| crystal | space group | theory | result |
|---|---|---|---|
| YAu3Ga2 | C2/m | r2SCAN | energy above hull 19 meV/atom; cohesive energy 3.91 eV/atom; states at Fermi level 0.34 per eV per atom; unenhanced Sommerfeld coefficient 4.86 mJ/(mol K²); density 11.73 g/cm³; formation energy with spin-orbit coupling -0.590 eV/atom |
| Rh2CuGe | Fm-3m | PBEsol | lowest optical phonon at the zone centre (negative if imaginary) 175.8 cm⁻¹; mean linear thermal expansion coefficient at 300 K 10.39 10⁻⁶/K; mean Grüneisen parameter at 300 K 2.365; heat capacity at constant pressure at 300 K 97.04 J/(mol K); entropy at 298.15 K 129.88 J/(mol K) |
| ScNi2Si3 | I4/mmm | r2SCAN | energy above hull 12 meV/atom; cohesive energy 5.23 eV/atom; states at Fermi level 0.37 per eV per atom; unenhanced Sommerfeld coefficient 5.28 mJ/(mol K²); density 4.86 g/cm³ |
| K3Pb4Cl12 | Im-3 | r2SCAN+rVV10 | energy above hull 86 meV/atom; cohesive energy 3.22 eV/atom; states at Fermi level 0.21 per eV per atom; unenhanced Sommerfeld coefficient 9.3 mJ/(mol K²); density 3.57 g/cm³; formation energy with spin-orbit coupling -1.534 eV/atom |
| Y5P4Se | Immm | r2SCAN | energy above hull 4 meV/atom; cohesive energy 5.63 eV/atom; states at Fermi level 0.18 per eV per atom; unenhanced Sommerfeld coefficient 4.2 mJ/(mol K²); density 4.66 g/cm³ |
| CuSn2Sb3 | Cc | r2SCAN, harmonic | vibrational entropy at 298 K by r2SCAN 252.6 J/(mol K); highest phonon at Γ without the LO shift by r2SCAN 206 cm⁻¹; most imaginary phonon (negative, or 0 if there is none) by r2SCAN 0 cm⁻¹; lowest optical phonon at Γ (negative if imaginary) by r2SCAN 37 cm⁻¹; mean phonon frequency by r2SCAN 123 cm⁻¹; zero-point energy by r2SCAN 22.9 meV per atom |
| Ba6Pt2S | R-3 | r2SCAN | energy above hull 94 meV/atom; cohesive energy 3.89 eV/atom; states at Fermi level 0.78 per eV per atom; unenhanced Sommerfeld coefficient 16.56 mJ/(mol K²); density 4.93 g/cm³; formation energy with spin-orbit coupling -0.913 eV/atom |
| La2Au5Al5 | Pmmm | r2SCAN | energy above hull 57 meV/atom; cohesive energy 4.29 eV/atom; states at Fermi level 0.32 per eV per atom; unenhanced Sommerfeld coefficient 9.0 mJ/(mol K²); density 9.77 g/cm³; formation energy with spin-orbit coupling -0.736 eV/atom |